BaLaON in Pmc21 was studied in r2SCAN, where its spontaneous polarisation equals 53.6 μC/cm², its switching barrier upper bound equals 23.0 meV/atom, its polar well depth upper bound equals 23.0 meV/atom, its ideal switching field upper bound equals 7.7 MV/cm and its non-polar reference's energy above the crystal equals 23.0 meV/atom.